Ca4CuAgN2 (space group Amm2) by DFT (r2SCAN) -> N(EF) 0.11 per eV per atom
BaSrInNbO6 (space group F-43m) by DFT (r2SCAN) -> bulk-to-shear modulus ratio 1.92, speed of sound (longitudinal) 6.54 km/s, S-wave velocity VS 3.63 km/s, Debye velocity 4.04 km/s, TD 499 K, lower limit of lattice thermal conductivity 1.3 W/mK